Calculated properties

Q: What does r2SCAN+D3(BJ) give for zincblende BAs?
A: The computed lowest direct bandgap is 3.464 eV.
In the lab, it shows a smallest direct gap of 4.12 eV (298 K, ellipsometry).

Q: What does r2SCAN give for In2 P2 Sr1 (space group R3̄m, no. 166)?
A: The ρ is 4.76 g/cm^3, the energy relative to competing phases is -69 meV per atom and the cohesive energy per atom is 3.46 eV atom⁻¹.